Calculated properties

At the PBEsol level, MnCrPt₆ (P4/mmm, no. 123) shows a unit cell volume (Z = 1) of 115.5 Å³ and a volume per atom of 14.44 Å³.

At the PBE level, Ga₇As₂P₂Sb₃ (P1, no. 1) shows a volume of the conventional unit cell of 353.5 Å³ and a number of atoms in the cell of 14.

According to revTPSS, Ta3Ti2C5 (C2/m) has a unit cell volume (20 atoms) of 213.8 Å³.

According to r²SCAN+D4, Cd2TeBr3 (P21/c) has a unit-cell volume (Z = 4) of 762.2 Å³.

At the r²SCAN+rVV10 level, CsTl3Sn (Cmcm) shows a unit cell volume of 700.2 Å³ and a number of atoms in the cell of 20.

According to revPBE, B1 zirconium monocarbide has a cell volume V (Z = 4) of 105.4 Å³.

According to r²SCAN+rVV10, BaZn (R3̄m, no. 166) has a unit cell volume (hexagonal axes, 12 atoms) of 466.4 Å³.

According to r2SCAN, Li₃VS₂Se₂ (Cmm2, no. 35) has a unit cell volume (16 atoms) of 441.0 Å³ and a volume per atom of 27.56 Å³.

At the PBEsol+D3(BJ) level, Cu2Al3 (P-3m1) shows a volume of the conventional unit cell of 70.23 Å³, a number of atoms in the cell of 5 and a volume per atom of 14.05 Å³.

According to r²SCAN+rVV10, SiNF (P3m1) has a unit cell volume (3 atoms) of 33.78 Å³ and a volume per atom of 11.26 Å³.

At the PBEsol level, CuAg4Al4 (I4/mmm) shows a unit cell volume (18 atoms) of 279.9 Å³.

At the r2SCAN level, V3ZnC2 (P63/mmc) shows a unit cell volume (12 atoms) of 130.8 Å³.

According to SCAN+rVV10, trilithium tantalate (Li₃TaO₄) (Pmn2₁, no. 31) has a volume of the conventional unit cell (Z = 2) of 173.2 Å³ and a volume per atom of 10.82 Å³.

According to r²SCAN+rVV10, C15H17Br2FeN2O3 (P-1) has a volume of the unit cell (Z = 2) of 819.2 Å³ and a volume per atom of 10.24 Å³.

At the PBE level, α-MgH2 (P42/mnm) shows a conventional cell volume (Z = 2) of 61.44 Å³.

According to PBEsol, Ag₂InO₄ (I4₁/a, no. 88) has a volume of the conventional unit cell (28 atoms) of 332.7 Å³.